Task: estimate the PET-OMat-S (machine-learned potential) result for ZrTa2C in Cmmm.
Answer: unit cell volume (8 atoms) 131.4 Å³

Task: estimate the r²SCAN result for hexagonal Ti$_6$InSb$_2$ in P-62m.
Answer: unit cell volume (Z = 1) 170.6 Å³

Q: What does GFN1-xTB (tight binding) give for tetragonal Ge$_3$Si$_5$ in P-4m2?
A: The unit cell volume is 182.8 Å³ and the number of formula units Z is 1.

Task: estimate the r²SCAN result for monoclinic Rb$_2$AuF$_4$ in C2/c.
Answer: unit cell volume 580.2 Å³ and number of atoms in the cell 28

Q: What does r²SCAN+rVV10 give for triclinic ZnSnO in P1?
A: The unit cell volume is 360.0 Å³ and the number of formula units Z is 6.

Q: What does vdW-DF2 give for orthorhombic Zr$_3$PdPt$_2$Zn$_3$In$_3$ in Imm2?
A: The unit cell volume is 478.6 Å³ and the number of formula units Z is 2.

Q: What does r²SCAN+U give for LiNi3O4 in Cmmm?
A: The unit cell volume is 141.0 Å³ and the number of formula units Z is 2.

Task: estimate the r²SCAN+rVV10 result for L12 FePd$_3$.
Answer: unit cell volume (Z = 1) 56.80 Å³ and volume per atom 14.20 Å³